First-principles data

Crystal & Space group & Functional & Result \\
\hline
CoNaH2BP2O9 & P2_1/c, No. 14 & r2SCAN+U & cell volume V 679.0 Å³; number of atoms in the cell 64 \\
SnGa2CdO6 & P-6m2, No. 187 & DFT-r2SCAN & cell volume V 127.5 Å³; number of formula units Z 1 \\
AlBN2 & P-6m2, No. 187 & r2SCAN+rVV10 & cell volume V (Z = 1) 45.13 Å³ \\
AlB3Sb2As2 & Pm, No. 6 & DFT-PBEsol & cell volume V 292.7 Å³; number of formula units Z 2 \\